DFT results

orthorhombic Mg7ZnO8 (Cmmm, orthorhombic) by PBEsol => lowest zone-center optical phonon frequency (negative if imaginary) 175.9 cm-1, mean κ_lat (T = 300 K) 19.97 W/m·K, isotopically pure lattice thermal conductivity κ_pure at 300 K, averaged over x, y and z 20.81 W/m·K
rhombohedral SrCaS2 (R-3m, rhombohedral) by r2SCAN => lowest zone-center optical phonon frequency (negative if imaginary) 130.1 cm-1, 300 K lattice thermal conductivity (LTC) transverse to the c axis 9.372 W/m·K
w-BN, uniaxial strain ∥ [11-20]: -1.5% by r2SCAN => lowest zone-center optical phonon frequency (negative if imaginary) 485.9 cm-1, mean κ_lat (T = 300 K) 702.3 W/m·K, 300 K lattice thermal conductivity (LTC) transverse to the c axis 722.0 W/m·K, c-axis lattice thermal conductivity at 300 K 662.8 W/m·K, isotopically pure lattice thermal conductivity κ_pure at 300 K, averaged over x, y and z 1384 W/m·K [measured: unstrained BN (hexagonal, P63/mmc): thermal conductivity = 400 W/(m K) (in the basal plane, 298 K, bulk, approximate), thermal conductivity = 3 W/(m K) (along c, approximate value); unstrained BN (phase not stated): thermal conductivity = 60 W/(m K) (ceramic, 298 to 373 K)]
monoclinic SrV2O6 (C2/m, monoclinic) by PBEsol => lowest zone-center optical phonon frequency (negative if imaginary) 92.16 cm-1, direction-averaged optical dielectric constant 5.072, directionally averaged long-wavelength refractive index 2.252